Calculated properties

crystal; symmetry; system; experiment; theory; mean lattice thermal conductivity at 300 K by the Boltzmann equation in a learned potential [W/(m K)]; lattice thermal conductivity in its best direction at 300 K by the Boltzmann equation in a learned potential [W/(m K)]; lattice thermal conductivity in its worst direction at 300 K by the Boltzmann equation in a learned potential [W/(m K)]; ratio of the best direction's lattice thermal conductivity to the worst's at 300 K by the Boltzmann equation in a learned potential; mean lattice thermal conductivity with one isotope of each element at 300 K by the Boltzmann equation in a learned potential [W/(m K)]; mean width of the phonons, as a share of their frequency, at 300 K by the Boltzmann equation in a learned potential [%]
CsHgP; Cmcm, #63; temperature: 300; -; Boltzmann equation in PET-MAD, on a structure that the potential relaxed and DFT didn't; 0.81; 1.11; 0.47; 2.34; 0.81; 4.75
Al₂CaP₄SnZn; P3m1, #156; temperature: 300; -; Boltzmann equation in PET-MAD, on a structure that the potential relaxed and DFT didn't; 12.00; 15.79; 4.42; 3.57; 12.35; 0.99
Mo₂O₃; R3̄c, #167; temperature: 300, grain: 20; -; Boltzmann equation in PET-OMat, on a structure that the potential relaxed and DFT didn't; 34.17; 34.25; 34.13; 1.00; 36.12; 0.75
orthorhombic ZnGeN2; Pna21; temperature: 300; -; Boltzmann equation in PET-MAD, on a structure that the potential relaxed and DFT didn't; 68.38; 73.14; 64.08; 1.14; 74.55; 0.71
Cu2Pt4SiB2S10; C222; temperature: 300; -; Boltzmann equation in PET-MAD, on a structure that the potential relaxed and DFT didn't; 12.27; 16.13; 7.39; 2.18; 12.42; 0.96
SbScTe₃; P3m1, #156; temperature: 300; -; Boltzmann equation in PET-MAD, on a structure that the potential relaxed and DFT didn't; 2.26; 3.04; 0.69; 4.40; 2.27; 2.41
Lu2MgFe2H12; P-4m2; temperature: 300; -; Boltzmann equation in PET-MAD, on a structure that the potential relaxed and DFT didn't; 6.19; 6.69; 5.19; 1.29; 6.22; 3.40
Y2O2S; P63/mmc; temperature: 300; -; Boltzmann equation in PET-MAD, on a structure that the potential relaxed and DFT didn't; 12.84; 14.62; 9.29; 1.57; 12.95; 1.12
Ca₂KO₄Sc; Cmmm, #65; temperature: 300, grain: 20; -; Boltzmann equation in PET-MAD, on a structure that the potential relaxed and DFT didn't; 8.48; 9.83; 7.68; 1.28; 8.55; 2.24
GeO₄Zr; I4₁/a, #88; temperature: 300, grain: 20; -; Boltzmann equation in PET-MAD, on a structure that the potential relaxed and DFT didn't; 12.94; 15.02; 8.77; 1.71; 13.24; 1.12
CuInTe₂; I4̄2d, #122; temperature: 300; thermal conductivity 4.9 W/(m K) (chalcopyrite, 300 K); Boltzmann equation in PET-MAD, on a structure that the potential relaxed and DFT didn't; 8.58; 8.72; 8.31; 1.05; 8.70; 1.36
IK₃O; Pm3̄m, #221; temperature: 300; -; Boltzmann equation in PET-MAD, on a structure that the potential relaxed and DFT didn't; 0.90; 0.90; 0.90; 1.00; 0.90; 6.20
Ba₂Ge₂O₇Zn; P4̄2₁m, #113; temperature: 300; -; Boltzmann equation in PET-MAD, on a structure that the potential relaxed and DFT didn't; 2.23; 2.33; 2.04; 1.14; 2.24; 3.02
Br₅ILu₂; R3m, #160; temperature: 300; -; Boltzmann equation in PET-MAD, on a structure that the potential relaxed and DFT didn't; 0.42; 0.66; 0.30; 2.17; 0.42; 3.72